DFT results

Na4ZnU3N8 (space group R-3m)
functional: DFT-r2SCAN
ratio of bulk to shear moduli (K/G): 4.84
longitudinal speed of sound: 4.21 km s⁻¹
transverse elastic wave velocity v$_t$: 1.69 km s⁻¹
Debye-averaged speed of sound: 1.92 km s⁻¹
T$_D$: 237 K
κ$_{ph}$,min: 0.73 W/mK

Y$_4$Sc$_3$S$_8$ (space group C2/m, #12)
functional: DFT-r2SCAN
remark: metallic, and in good metals electrons carry most of the heat
ratio of bulk to shear moduli (K/G): 1.52
longitudinal speed of sound: 6.36 km s⁻¹
transverse elastic wave velocity v$_t$: 3.76 km s⁻¹
Debye-averaged speed of sound: 4.17 km s⁻¹
T$_D$: 451 K
κ$_{ph}$,min: 1.0 W/mK

ScIn$_2$AlO$_6$ (space group R3, #146)
functional: DFT-r2SCAN
ratio of bulk to shear moduli (K/G): 2.07
longitudinal speed of sound: 7.28 km s⁻¹
transverse elastic wave velocity v$_t$: 3.94 km s⁻¹
Debye-averaged speed of sound: 4.40 km s⁻¹
T$_D$: 585 K
κ$_{ph}$,min: 1.7 W/mK

Ir$_3$CuZn$_4$ (space group I4/mmm, #139)
functional: DFT-r2SCAN
remark: metallic, and in good metals electrons carry most of the heat
ratio of bulk to shear moduli (K/G): 2.68
longitudinal speed of sound: 4.65 km s⁻¹
transverse elastic wave velocity v$_t$: 2.32 km s⁻¹
Debye-averaged speed of sound: 2.61 km s⁻¹
T$_D$: 327 K
κ$_{ph}$,min: 0.92 W/mK